DFT results

[HSE06 hybrid DFT] Hf2Nb3Te4 [Cm], +3.6% shear strain between [001] and [010]: calculated VBM–CBM gap = 0.00 eV
[r2SCAN with HSE06 band edges] Ca2Ti3O8 [C2/m], Ca on Ti's site, site 4h at 0 0.27 0.5 (remark: further charges may be stable): luminescence band width at 300 K for capture of an electron by the defect with charge -1 = 0.76 eV
[r2SCAN+rVV10 with HSE06 band edges] cubic BAs(110)/fluorite CaF2(111): valence band offset E_v(BAs) − E_v(CaF2) = 6.17 eV, conduction band offset E_c(BAs) − E_c(CaF2) = -1.57 eV
[r2SCAN+SOC] Rb2ZrMo3O12 [No. 15]: VB spin splitting = 0.00 meV, k-linear spin-splitting coefficient of the valence band = 0.00 eV Å, conduction band spin-splitting energy = 0.00 meV, coefficient α of the linear-in-k spin splitting in the conduction band = 0.00 eV Å
[r2SCAN meta-GGA] CaNi4P3 [P4/mmm]: theoretical density = 5.80 g/cm3, formation energy ΔE_cp relative to the most competing phases = 26 meV atom⁻¹, energy of cohesion = 4.61 eV atom⁻¹, density of states at the Fermi energy = 0.59 per eV per atom
[PET-OMAD-S (machine-learned potential)] ZrTa3C4 [No. 12], +1.6% axial strain in the [100] direction: volume per atom = 11.4 A^3/atom
[r2SCAN+U] Y2Co(SO4)2(TeO3)2 [No. 2]: C11 = 122 GPa, C12 = 45.2 GPa, C13 = 10.1 GPa, C22 = 87.3 GPa, C23 = 6.3 GPa, C33 = 55.2 GPa
[r2SCAN+rVV10 shifted to the HSE06 gap] RbMnCrSe3 [No. 11]: calculated excess of the optical onset over the energy gap = 0.28 eV, absorption threshold for vertical transitions at α = 10 μm⁻¹ = 2.53 eV, α_dir(589 nm) = 0.33 per μm, limiting efficiency of a 0.5-micrometre-thick solar cell based on the direct absorption spectrum = 16.9 %